DFT results

Crystal & Symmetry & Method & Result \\
\hline
LaNbO4 (lanthanum niobate) & F-43m, #216 & HSE06 hybrid DFT & unit-cell volume 847.3 Å³; number of formula units Z 4; volume per atom 35.30 Å³ \\
V2MoAl & Ama2, #40 & r2SCAN meta-GGA & unit-cell volume (Z = 4) 226.7 Å³; volume per atom 14.17 Å³ \\
Yb2In & Pnma, #62 & r2SCAN meta-GGA & unit-cell volume (Z = 4) 349.1 Å³ \\
BSeS & P-1, #2 & r2SCAN+D3(BJ) & unit-cell volume (6 atoms) 136.5 Å³; volume per atom 22.76 Å³ \\
TiMoSi2 & Immm, #71 & MACE-MPA-0 (machine-learned potential) & unit-cell volume (Z = 2) 114.5 Å³ \\
Janus SnSSe & P3m1 & DFT-LDA & unit-cell volume 69.08 Å³; number of formula units Z 1 \\
SiC (silicon carbide) & P3m1, #156 & DFT (PBE) & unit-cell volume (6 atoms) 65.47 Å³ \\
NbMoRuPt & Ama2, #40 & DFT (PBEsol) & unit-cell volume 244.6 Å³; number of formula units Z 4 \\
WAs2O7 & C2, #5 & r2SCAN+U & unit-cell volume (40 atoms) 567.6 Å³; volume per atom 14.19 Å³ \\
Hf3NbCo2 & P4/mmm, #123 & DFT (PBEsol) & unit-cell volume (Z = 1) 98.62 Å³; volume per atom 16.44 Å³ \\
VNi4Pd2 & P1, #1 & r2SCAN meta-GGA & unit-cell volume 169.4 Å³; number of formula units Z 2 \\
Sr4PdO5 & I4/m & r2SCAN+rVV10 & unit-cell volume (Z = 2) 313.8 Å³; volume per atom 15.69 Å³ \\